Crystal & Symmetry & Method & Result \\
\hline
Ir$_{2}$VYSb$_{2}$ & Pmn2$_{1}$, no. 31 & DFT-r2SCAN & hole mass (along a) 0.57 m_e; hole mass (along c) 0.99 m_e; hole mass (along b) 17 m_e \\
Na$_{2}$Ge$_{3}$P$_{3}$ & C2/m, no. 12 & DFT-r2SCAN & hole mass (along a) 0.25 m_e; hole mass (along b) 1.8 m_e; hole mass (normal to the ab plane) 10 m_e \\
Ho$_{2}$CaS$_{4}$ & Pnma, no. 62 & DFT-r2SCAN & hole mass (along c) 0.37 m_e; hole mass (along a) 1.6 m_e; hole mass (along b) 2.8 m_e \\
vanadium oxyphosphate & C2/c, no. 15 & DFT-r2SCAN & hole mass (normal to the bc plane) 1.4 m_e; hole mass (along c) 5.3 m_e; hole mass (along b) 19 m_e \\
RePb$_{2}$O$_{5}$ & P2/c, no. 13 & DFT-r2SCAN & hole mass (at 2° from a) 0.98 m_e; hole mass (at 2° from the normal to the ab plane) 2.5 m_e; hole mass (along b) 8.1 m_e \\
cobalt ultraphosphate & P2$_{1}$/c, no. 14 & r²SCAN+U & hole mass (along a) 3.2 m_e \\
C$_{12}$H$_{8}$N$_{4}$O$_{9}$ & P$\bar{1}$, no. 2 & r²SCAN+rVV10 & hole mass (at 20° from the normal to the bc plane) 22 m_e \\
B-type lutetium(III) oxide & - & DFT-r2SCAN & hole mass (along c) 2.0 m_e; hole mass (along b) 3.2 m_e; hole mass (normal to the bc plane) 4.5 m_e \\
Rb2PuS3 & C2/m & r²SCAN+rVV10 & hole mass (along b) 4.8 m_e; hole mass (at 2° from a) 6.4 m_e; hole mass (at 2° from the normal to the ab plane) 15 m_e \\
Mo$_{2}$TmO$_{7}$F & P2/c, no. 13 & DFT-r2SCAN & hole mass (along a) 1.0 m_e; hole mass (along c) 4.1 m_e \\
RuAsSe & P2$_{1}$/c, no. 14 & DFT-r2SCAN & hole mass (at 11° from a) 0.55 m_e; hole mass (along b) 1.4 m_e; hole mass (at 11° from the normal to the ab plane) 3.6 m_e \\
ZrO$_{6}$S & Pnma, no. 62 & DFT-r2SCAN & hole mass (along b) 1.0 m_e \\